Cd3Zn2Se2Te3 [R3m] by r²SCAN → harmonic average of the effective mass of holes over crystal directions 0.292 m_e
Bi2MgO4 [C2/m, monoclinic], 1.5 GPa by r²SCAN → harmonic average of the effective mass of holes over crystal directions 0.916 m_e
LaGe2TaO8 [I-4m2, tetragonal] by r²SCAN (remark: doubtful) → harmonic average of the effective mass of holes over crystal directions 0.854 m_e
C14N2H6SeS [P1, triclinic] by HSE06+D3(BJ) (remark: doubtful) → harmonic average of the effective mass of holes over crystal directions 0.479 m_e
CsSiH2 [C2, monoclinic] by mBEEF (remark: doubtful) → harmonic average of the effective mass of holes over crystal directions 5.085 m_e
La2Te2S [R-3m, rhombohedral] by TASK → harmonic average of the effective mass of holes over crystal directions 1.297 m_e
Nb4CdCaO12 [C2/m, monoclinic], uniaxial [010] strain of -1.5%, laterally clamped by GGA-PBEsol (remark: doubtful) → harmonic average of the effective mass of holes over crystal directions 1.230 m_e
Al7As4Sb3 [R3, rhombohedral], uniaxial strain ε = +0.8% along [0001] by LAK → harmonic average of the effective mass of holes over crystal directions 0.272 m_e
Pb2STe [R3m], -1% biaxial strain in the (0001) plane by GGA-PBEsol (remark: doubtful: the gap is so narrow that the bands may be inverted) → harmonic average of the effective mass of holes over crystal directions 0.108 m_e
Li5PO [P4/mmm] by DFT-LDA → harmonic average of the effective mass of holes over crystal directions 0.365 m_e
CrCdO6I [P-31c] by r²SCAN (remark: doubtful) → harmonic average of the effective mass of holes over crystal directions 3.953 m_e
BaH2CdO2Cl2 [P3m1, trigonal] by TPSS → harmonic average of the effective mass of holes over crystal directions 2.926 m_e